Formula	Symmetry	System	Method	Result
MgSn3Cl8	C222	-	r2SCAN+rVV10	E_hull 89 meV per atom; cohesive energy (E_coh) 3.27 eV/atom; density 3.08 g/cc; heat of formation with spin-orbit effects included -1.374 eV/atom
ilmenite-type CuVO₃	R-3, No. 148	copper hopping between interstitial positions, ion charge: 1, path: the easiest	r2SCAN on a learned potential's paths	barrier height for migration 0.05 eV
Cd₃Zn₃S₂Te₄	Cm, No. 8	-	r2SCAN	unit-cell parameter a 22.51 Å; b 4.294 Å; c lattice constant 7.071 Å; density 5.383 g/cc; mean nearest-neighbour (NN) spacing 2.539 Å; cell angle beta (conventional cell) 90.09 degrees
Na3LaNp2Se6	C2/m	-	r2SCAN+rVV10	NN Np–Se separation 2.94 Å; NN La–Se separation 3.00 Å; NN Na–Se separation 3.01 Å
niobium iron antimonide	F-43m, No. 216	-	vdW-DF3-opt2	elastic tensor component C33 324 GPa; elastic tensor component C44 66.7 GPa; elastic tensor component C66 66.7 GPa
Zr₁₀CrW	P-1, No. 2	+1.6% biaxial strain in the (001) plane	HSE06	calculated band-gap energy 0.00 eV
Fe₃Cr₂Ti(PO₄)₆	P1, No. 1	-	r2SCAN+U	C45 -4.7 GPa; C46 0.6 GPa; C56 7.0 GPa
RbAmPS₄	P2₁/m, No. 11	-	r2SCAN+rVV10	volume 25.4 Å³ per atom
Sr₇Hf(BO₃)₆	R-3, No. 148	-	HSE06	calculated band-gap energy 6.12 eV
LaTi₂Ni₂	I4/mmm, No. 139	-	r2SCAN	electronic density of states at the Fermi level N(E_F) 0.79 per eV per atom
MgHgS₂	P-4m2, No. 115	-3% uniaxial strain along [100]	PET-OMAD-S (machine-learned potential)	frequency of the lowest Γ-point optical mode (negative values denote imaginary frequencies) 48.26 cm^-1
Sn₂O(C₄O₄)·H₂O	C2/m, No. 12	-	r2SCAN+rVV10	mean Bader effective charge Q_B of Sn 1.47 e; mean Bader effective charge Q_B of H 0.64 e; mean Bader effective charge Q_B of C 0.87 e; mean Bader effective charge Q_B of O -1.29 e